{"compound": "Ag1 In5 La1", "space_group": "P4/mmm", "method": "SevenNet-0 (machine-learned potential)", "B0 [GPa]": 45}
{"compound": "ordered PbSe0.8Te0.2", "space_group": "R-3m", "method": "PET-MAD-S 1.6 (machine-learned potential)", "remark": "without LO-TO splitting", "highest optical phonon frequency at Γ [cm⁻¹]": 157}
{"compound": "Zr2TiSnTe8", "space_group": "P2/m", "system": "As substituting for Te (next to 1 Sn, 1 Ti and 1 Zr), 1 in 16", "method": "r²SCAN+D3(BJ)", "substitutional energy [eV]": 1.00}
{"compound": "Cr1 Ir2 Zn2", "space_group": "I4/mmm", "method": "r2SCAN", "volume [Å3/atom]": 13.6}
{"compound": "F6 Mn1 Rb1 Sc1", "space_group": "P312", "method": "r²SCAN+U", "volume magnetization μ0M [T]": 0.36}
{"compound": "Ba7 Nb3 O15", "space_group": "P1", "method": "HSE06", "largest sphere-integrated O moment magnitude [Bohr magnetons]": 0.49}
{"compound": "As1 Li1 Mn1", "space_group": "P4/nmm", "system": "constrained to the CrMnAs lattice", "method": "PBEsol+DMFT", "largest screened d-shell local moment in the paramagnetic phase [Bohr magnetons]": 3.163, "largest instantaneous d-shell moment m_inst [Bohr magnetons]": 3.392}
{"compound": "As1 Ru1 Ta1", "space_group": "F-43m", "system": "Ru vacancy (V(Ru))", "method": "r²SCAN with HSE06 band edges", "trap level Et − Ev (+2/+1) [eV]": 1.04, "trap depth Ec − Et (+2/+1) [eV]": 0.29}
{"compound": "olivine-type cadmium orthogermanate", "method": "r²SCAN shifted to the HSE06 gap", "long-wavelength refractive index": 1.90, "electronic part of the relative permittivity (εel)": 3.59, "RI at 589 nm": 1.94, "double refraction at long wavelengths": 0.046, "Δn at 589 nm": 0.046, "Abbe number (νd)": 25}
{"compound": "In2 P4 Sr3", "space_group": "Pnnm", "method": "r²SCAN+rVV10", "⟨q_Bader⟩(Sr) [e]": 1.44, "⟨q_Bader⟩(In) [e]": 0.80, "⟨q_Bader⟩(P) [e]": -1.48}
{"compound": "Bi3 F1 Sr5", "space_group": "I4/mcm", "method": "r²SCAN+rVV10", "one-dimensional rms displacement of Sr atoms at 298 K [Å]": 0.123, "one-dimensional rms displacement of Bi atoms at 298 K [Å]": 0.110, "one-dimensional rms displacement of F atoms at 298 K [Å]": 0.114}
{"compound": "Au4 Mg1 Sc2 Y1", "space_group": "R-3m", "method": "r2SCAN", "ε″ (interband, 3 eV)": 8.4, "ε″ (interband, 5 eV)": 8.9}
{"compound": "KTl2TiCl6", "space_group": "P-1", "method": "r²SCAN+U+rVV10", "me* [m0]": 5.00}
{"compound": "Au2 Sb1 Sn2", "space_group": "Cc", "system": "Mössbauer hyperfine parameters of 121Sb", "method": "r²SCAN+rVV10", "Sb Mössbauer isomer shift with respect to InSb [mm/s]": -2.18, "e²qQ for Sb [mm/s]": 3.77, "zz component of the Sb electric-field-gradient tensor in its principal axis system [×10²¹ V/m²]": -8.59, "EFG asymmetry parameter η at the Sb site": 0.72}
{"compound": "TaMoAuPt", "space_group": "Pmmm", "method": "rev-vdW-DF2", "transverse acoustic velocity vT in polycrystalline form [km s⁻¹]": 2.452, "Debye temperature from elastic wave velocities [K]": 322.8}
{"compound": "Se4 Zr5", "space_group": "I4/m", "method": "r²SCAN+SOC", "density of states within about 0.2 eV of the Fermi energy [states/eV per atom]": 0.627}
{"compound": "Nb2C", "space_group": "Pnma", "method": "r2SCAN", "net magnetization [μB per atom]": 0.00}
{"compound": "I4 Rb1 Tl3", "space_group": "Cmmm", "method": "SevenNet-0 (machine-learned potential)", "B0 [GPa]": 12}
{"compound": "As4 Se7 Sn1", "space_group": "P-3m1", "method": "r²SCAN+rVV10", "elastic modulus c11 [GPa]": 107, "elastic modulus c12 [GPa]": 31.1, "elastic modulus c13 [GPa]": 22.4, "elastic modulus c33 [GPa]": 43.1, "elastic modulus c44 [GPa]": 22.7, "elastic modulus c14 [GPa]": 10.3}
{"compound": "cubic dipotassium hexafluoromanganate", "method": "r²SCAN+U", "⟨q_Bader⟩(K) [e]": 0.91, "⟨q_Bader⟩(Mn) [e]": 2.24, "⟨q_Bader⟩(F) [e]": -0.68}
{"compound": "hydrogenated amorphous silicon, with 10% H", "system": "H vacancy (V(H)), mean value for the sites sampled", "method": "HSE06", "remark": "this method failed its lab check in oxides; a learned potential made the glass", "Anderson effective correlation energy U for the 0 charge state [eV]": 0.15}
{"compound": "Cs3 Po3 Sn1", "space_group": "C2/m", "method": "r²SCAN+rVV10", "volume [Å3/atom]": 49.5}
{"compound": "half-Heusler ScPdSb", "space_group": "F-43m", "system": "Te on Sb's site", "method": "r²SCAN with HSE06 band edges", "remark": "further charges may be stable", "trap level Et − Ev (+1/0) [eV]": 0.44, "trap depth Ec − Et (+1/0) [eV]": 0.03}
{"compound": "C1 Ge3 Pr5", "space_group": "P6_3/mcm", "method": "r2SCAN", "C 2p-band center vs. EF (occupied states) [eV]": -1.33}